DFT results

r²SCAN predicts that Cu₂ZnGeSe₂S₂ [Pmn2₁] has a constant-volume heat capacity at 50 K of 59.2 J/(mol K), a constant-volume heat capacity at 100 K of 119.2 J/(mol K), a constant-volume heat capacity at 200 K of 169.6 J/(mol K), a constant-volume heat capacity at 298 K of 184.8 J/(mol K), a constant-volume heat capacity at 600 K of 196.0 J/(mol K) and a constant-volume heat capacity at 1000 K of 198.4 J/(mol K).
r²SCAN+rVV10 gives C₈H₂₄As₆BiN₂RbS₁₂ [R-3] a constant-volume heat capacity at 50 K of 221 J/(mol K), a constant-volume heat capacity at 100 K of 410 J/(mol K), a constant-volume heat capacity at 200 K of 610 J/(mol K), a constant-volume heat capacity at 298 K of 713 J/(mol K), a constant-volume heat capacity at 600 K of 929 J/(mol K) and a constant-volume heat capacity at 1000 K of 1091 J/(mol K).
r²SCAN predicts that LaRhGeSi₂ [I4mm] has a formation energy relative to the convex hull of 0.0 meV per atom, an atomisation energy per atom of 5.36 eV per atom, a D(E_F) of 0.33 per eV per atom, a γ_band of 3.90 mJ/(mol K²) and a ρ_calc of 6.60 g/cm3.
r²SCAN predicts that Hf₂ZrNi₄Bi₄ [I-42m] has a constant-volume heat capacity at 50 K of 94 J/(mol K), a constant-volume heat capacity at 100 K of 190 J/(mol K), a constant-volume heat capacity at 200 K of 248 J/(mol K), a constant-volume heat capacity at 298 K of 262 J/(mol K), a constant-volume heat capacity at 600 K of 272 J/(mol K) and a constant-volume heat capacity at 1000 K of 273 J/(mol K).
PBEsol+DMFT predicts that Ti4B2SnPb [P2/m] has a Sommerfeld parameter γ of 5.776 mJ/(mol K²).
r²SCAN gives K₂ZnGe₂O₆ [C222₁] a vibrational entropy S_vib at T = 50 K of 31 J/(mol K), a vibrational entropy S_vib at T = 100 K of 90 J/(mol K), a vibrational entropy S_vib at T = 200 K of 192 J/(mol K), a vibrational entropy S_vib at T = 298 K of 271 J/(mol K), a vibrational entropy S_vib at T = 600 K of 436 J/(mol K) and a vibrational entropy S_vib at T = 1000 K of 570 J/(mol K).
harmonic phonons in HSE06 (as a correction to r²SCAN's) gives LiPaO3 [Cmcm] (element: O) an upper-to-lower edge frequency ratio of the lowest phonon band gap (HSE06, 1 if no gap) of 1.01, a zero-point vibrational energy calculated with HSE06 of 65.9 meV per atom, a vibrational contribution to the entropy at T = 298 K at the HSE06 level of 93.5 J/(mol K), a C_V (298 K, harmonic, HSE06) of 96.0 J/(mol K), an average O phonon frequency (HSE06) of 405 cm^-1 and an average O force constant calculated with the HSE06 hybrid functional of 175 N/m.
r²SCAN predicts that NaHF₂ (sodium bifluoride) [Pnnm] has a constant-volume heat capacity at 50 K of 15.6 J/(mol K), a constant-volume heat capacity at 100 K of 39.2 J/(mol K), a constant-volume heat capacity at 200 K of 59.2 J/(mol K), a constant-volume heat capacity at 298 K of 67.6 J/(mol K), a constant-volume heat capacity at 600 K of 83.6 J/(mol K) and a constant-volume heat capacity at 1000 K of 92.4 J/(mol K). Experiment gives NaHF2 (R-3m) a heat capacity of 75 J/(mol K) (298 K).